Calculations on Tl₂PdBr₂Cl₄ in I4/mmm, No. 139 with DFT-r2SCAN yield a unit cell volume of 496.0 Å³, a number of formula units Z of 2 and a volume per atom of 27.56 Å³.

With DFT-PBE, we obtain for W₂NbTaS₈ in Cmm2, No. 35 a unit cell volume of 475.1 Å³, a number of atoms in the cell of 24 and a volume per atom of 19.80 Å³.

With MACE-MPA-0 (machine-learned potential), we obtain for InAl5N5Sb in Cm a unit cell volume of 353.0 Å³, a number of formula units Z of 2 and a volume per atom of 14.71 Å³.

Calculations on Bi₂Sr₃Se₆ in Cmcm, No. 63 with HSE06+D3 yield a unit cell volume (44 atoms) of 1249 Å³.

With DFT-PBEsol, we obtain for La3SiI5 in P-1 a unit cell volume (18 atoms) of 712.2 Å³.

With DFT-PBEsol, we obtain for AlScGa₄Y₂N₈ in Amm2, No. 38 a unit cell volume of 416.4 Å³ and a number of atoms in the cell of 32.

Calculations on ZnCa in Pm-3m, No. 221 with DFT (LDA) yield a unit cell volume of 44.48 Å³ and a number of atoms in the cell of 2.

With DFT-r2SCAN, we obtain for GaSc₃O₆ in Cmc2₁, No. 36 a unit cell volume of 441.6 Å³ and a number of formula units Z of 4.

With DFT-PBE, we obtain for high-temperature tetragonal NbPO₅ a unit cell volume (14 atoms) of 176.1 Å³.

With DFT-r2SCAN, we obtain for SrCa3O12 in C2 a unit cell volume (32 atoms) of 406.3 Å³.

With DFT-r2SCAN, we obtain for AlScLa₂O₆ in P-6m2, No. 187 a unit cell volume (10 atoms) of 176.2 Å³.

Calculations on Pb5SSeTe3 in R3m with DFT-HSE06 yield a unit cell volume (hexagonal axes, 30 atoms) of 1264 Å³.

Calculations on Pb₄SSe₂Te in Cmmm, No. 65 with HISS yield a unit cell volume of 473.4 Å³, a number of formula units Z of 2 and a volume per atom of 29.59 Å³.

With DFT-PBEsol, we obtain for Al₃SiCN₃ in Pm, No. 6 a unit cell volume of 83.67 Å³, a number of atoms in the cell of 8 and a volume per atom of 10.46 Å³.

Calculations on Hf2AlB6 in P6/mmm with LDA+SOC yield a unit cell volume of 82.33 Å³ and a number of formula units Z of 1.

Calculations on AlPO₄ in Cmmm, No. 65 with PBEsol+D3 yield a unit cell volume of 97.17 Å³ and a number of formula units Z of 2.

Calculations on Cu₄CaP₂ in R-3m, No. 166 with DFT-r2SCAN yield a unit cell volume (hexagonal axes) of 308.7 Å³ and a number of atoms in the cell of 21.

With SevenNet-0 (machine-learned potential), we obtain for Sn₂Zn₄SiGeN₈ in P1, No. 1 a unit cell volume of 201.0 Å³ and a number of atoms in the cell of 16.

Calculations on Sb₂FeNiS₂ in Pm, No. 6 with PET-OMat-S (machine-learned potential) yield a unit cell volume (6 atoms) of 106.0 Å³.

Calculations on Al₇Cu₂₄As in Pm-3m, No. 221 with DFT-r2SCAN yield a unit cell volume (Z = 1) of 388.8 Å³.

With DFT-PBEsol, we obtain for La2YCd3 in P-3m1 a unit cell volume (6 atoms) of 165.8 Å³.

With DFT-PBEsol, we obtain for AgCu₂Fr₃Sb₂ in C2/m, No. 12 a unit cell volume (16 atoms) of 564.6 Å³ and a volume per atom of 35.29 Å³.

With DFT-r2SCAN, we obtain for Ca2Au7Ge2 in C2/m a unit cell volume of 455.6 Å³ and a number of atoms in the cell of 22.

With DFT-PBEsol, we obtain for ZrTaW2Si8 in C222 a unit cell volume (Z = 2) of 343.1 Å³.